DFT results

* Cs2Mg2Te3 (space group C2/m): r2SCAN+SOC valence spin splitting 0.00 meV, valence spin splitting coefficient α 0.00 eV Å, conduction spin splitting 0.00 meV, conduction spin splitting coefficient α 0.00 eV Å
* CaSc2S4 (space group Cmcm): r2SCAN+SOC valence spin splitting 0.00 meV, valence spin splitting coefficient α 0.00 eV Å, conduction spin splitting 0.00 meV, conduction spin splitting coefficient α 0.00 eV Å